First-principles data

barium gallium ruthenium oxide (Ba2GaRuO6) (Fm-3m, No. 225) / r2SCAN / abs(C_Q) for Ga: 0.053 MHz / highest zero-field quadrupole resonance frequency of the Ga nuclei: 0.027 MHz / V_zz(Ru): -0.039 ×10²¹ V/m² / η_Q(Ru): 0.00 / abs(C_Q) for Ru: 0.431 MHz / highest zero-field quadrupole resonance frequency of the Ru nuclei: 0.129 MHz
palladium platinum boride (PdPt2B) (Pnma, No. 62) / r2SCAN / abs(C_Q) for B: 0.681 MHz / highest zero-field quadrupole resonance frequency of the B nuclei: 0.372 MHz
Ti2CrIr intermetallic (P4/mmm, No. 123) / r2SCAN / abs(C_Q) for Cr: 10.3 MHz / highest zero-field quadrupole resonance frequency of the Cr nuclei: 5.14 MHz
MnTi(SO4)3 (R3c, No. 161) / r2SCAN+U / abs(C_Q) for Ti: 6.10 MHz / highest zero-field quadrupole resonance frequency of the Ti nuclei: 1.31 MHz / V_zz(S): -3.86 ×10²¹ V/m² / η_Q(S): 0.34 / abs(C_Q) for S: 6.47 MHz / highest zero-field quadrupole resonance frequency of the S nuclei: 3.30 MHz
KNiVO4·H2O (Pmn2_1, No. 31) / r2SCAN+U / abs(C_Q) for Ni: 5.45 MHz / highest zero-field quadrupole resonance frequency of the Ni nuclei: 2.78 MHz / V_zz(V): -1.91 ×10²¹ V/m² / η_Q(V): 0.59 / abs(C_Q) for V: 2.40 MHz / highest zero-field quadrupole resonance frequency of the V nuclei: 0.495 MHz
LaMgAl11O19 (P63mc) / r2SCAN / abs(C_Q) for Mg: 2.00 MHz / highest zero-field quadrupole resonance frequency of the Mg nuclei: 0.599 MHz
cesium beryllium chromium selenide (CsBeCrSe3) (Cmcm, No. 63) / r2SCAN+rVV10 / abs(C_Q) for Be: 0.257 MHz / highest zero-field quadrupole resonance frequency of the Be nuclei: 0.137 MHz / V_zz(Cr): 3.15 ×10²¹ V/m² / η_Q(Cr): 0.34 / abs(C_Q) for Cr: 11.4 MHz / highest zero-field quadrupole resonance frequency of the Cr nuclei: 5.83 MHz
Ni4ZnGa intermetallic (C2/m, No. 12) / r2SCAN / abs(C_Q) for Ga: 17.1 MHz / highest zero-field quadrupole resonance frequency of the Ga nuclei: 8.66 MHz
UNi2Ru intermetallic (P4/mmm, No. 123) / r2SCAN / abs(C_Q) for Ru: 147 MHz / highest zero-field quadrupole resonance frequency of the Ru nuclei: 44.2 MHz
LaAuGa (C2/m) / r2SCAN / abs(C_Q) for Ga: 24.6 MHz / highest zero-field quadrupole resonance frequency of the Ga nuclei: 12.4 MHz
manganese aluminum fluoride (MnAlF5) (Cmcm, No. 63) / r2SCAN+U / abs(C_Q) for Al: 3.45 MHz / highest zero-field quadrupole resonance frequency of the Al nuclei: 1.03 MHz
ScNb2Pd9 (P4/mmm) / r2SCAN / abs(C_Q) for Nb: 9.83 MHz / highest zero-field quadrupole resonance frequency of the Nb nuclei: 1.64 MHz
CaLaCoNbO6 (Pc, No. 7) / r2SCAN+U / abs(C_Q) for La: 54.4 MHz / highest zero-field quadrupole resonance frequency of the La nuclei: 11.6 MHz / V_zz(Co): 10.1 ×10²¹ V/m² / η_Q(Co): 0.39 / abs(C_Q) for Co: 102 MHz / highest zero-field quadrupole resonance frequency of the Co nuclei: 21.6 MHz
Mg2Cu3In3 intermetallic (P6_3/mcm, No. 193) / r2SCAN / abs(C_Q) for Cu: 9.42 MHz / highest zero-field quadrupole resonance frequency of the Cu nuclei: 4.71 MHz / V_zz(In): -13.4 ×10²¹ V/m² / η_Q(In): 0.89 / abs(C_Q) for In: 250 MHz / highest zero-field quadrupole resonance frequency of the In nuclei: 38.8 MHz
titanium niobium sulfide (Ti3NbS6) (R-3, No. 148) / r2SCAN / abs(C_Q) for S: 2.34 MHz / highest zero-field quadrupole resonance frequency of the S nuclei: 1.29 MHz
BaSrRhGa intermetallic (R3m, No. 160) / r2SCAN+rVV10 / abs(C_Q) for Sr: 15.7 MHz / highest zero-field quadrupole resonance frequency of the Sr nuclei: 2.61 MHz / V_zz(Rh): 5.27 ×10²¹ V/m² / η_Q(Rh): 0.00 / V_zz(Ga): 9.60 ×10²¹ V/m² / η_Q(Ga): 0.00
cesium magnesium cadmium selenide (Cs2MgCd2Se4) (C2/m, No. 12) / r2SCAN+rVV10 / abs(C_Q) for Mg: 12.9 MHz / highest zero-field quadrupole resonance frequency of the Mg nuclei: 3.85 MHz / V_zz(Cd): -6.08 ×10²¹ V/m² / η_Q(Cd): 0.65
C12H6N2O2S2 (P21/c) / r2SCAN+rVV10 / abs(C_Q) for N: 3.40 MHz / highest zero-field quadrupole resonance frequency of the N nuclei: 2.87 MHz / V_zz(S): 17.2 ×10²¹ V/m² / η_Q(S): 0.52 / abs(C_Q) for S: 28.9 MHz / highest zero-field quadrupole resonance frequency of the S nuclei: 15.1 MHz
BaMgCo2F8 (P-1) / r2SCAN+U / abs(C_Q) for Mg: 5.44 MHz / highest zero-field quadrupole resonance frequency of the Mg nuclei: 1.46 MHz / V_zz(Co): 6.50 ×10²¹ V/m² / η_Q(Co): 0.74 / abs(C_Q) for Co: 66.0 MHz / highest zero-field quadrupole resonance frequency of the Co nuclei: 13.3 MHz
Ti4MoGa3 intermetallic (I4/mmm, No. 139) / r2SCAN / abs(C_Q) for Mo: 0.648 MHz / highest zero-field quadrupole resonance frequency of the Mo nuclei: 0.194 MHz
SrGeV2O8 (C2/m) / r2SCAN / abs(C_Q) for Ge: 3.99 MHz / highest zero-field quadrupole resonance frequency of the Ge nuclei: 0.665 MHz / V_zz(V): 1.28 ×10²¹ V/m² / η_Q(V): 0.16 / abs(C_Q) for V: 1.61 MHz / highest zero-field quadrupole resonance frequency of the V nuclei: 0.344 MHz
LaNiPdAl intermetallic (P6_3mc, No. 186) / r2SCAN / abs(C_Q) for Ni: 15.0 MHz / highest zero-field quadrupole resonance frequency of the Ni nuclei: 7.49 MHz / V_zz(Pd): 11.4 ×10²¹ V/m² / η_Q(Pd): 0.00 / abs(C_Q) for Pd: 183 MHz / highest zero-field quadrupole resonance frequency of the Pd nuclei: 54.8 MHz
nickel cobalt plutonium oxide (NiCoPuO6) (P-31c, No. 163) / r2SCAN+U / abs(C_Q) for Co: 28.9 MHz / highest zero-field quadrupole resonance frequency of the Co nuclei: 6.19 MHz / V_zz(O): -8.03 ×10²¹ V/m² / η_Q(O): 0.28 / abs(C_Q) for O: 4.97 MHz / highest zero-field quadrupole resonance frequency of the O nuclei: 1.47 MHz
Cs2TiCu2Po4 (C222, No. 21) / r2SCAN+rVV10 / abs(C_Q) for Ti: 0.305 MHz / highest zero-field quadrupole resonance frequency of the Ti nuclei: 0.059 MHz / V_zz(Po): 27.5 ×10²¹ V/m² / η_Q(Po): 0.74